{"formula": "chalcopyrite CuAlTe2", "case": "Ni_Cu center, 1 in 8", "xc": "r2SCAN+rVV10", "remark": "doubtful: the run may have ended in a false, metastable or unconverged electronic or spin state", "maximum site-projected spin moment [μB]": 0.722}
{"formula": "(11-20)-oriented RbNiInCl6 surface", "sg": "P312", "case": "6.3 Å film", "xc": "PBEsol+SOC", "maximum site-projected spin moment [μB]": 1.449, "largest magnitude of the atomic orbital moment μL [μB]": 0.181}
{"formula": "BaCrP2O7", "sg": "P-1", "xc": "r2SCAN+rVV10", "maximum site-projected spin moment [μB]": 3.305}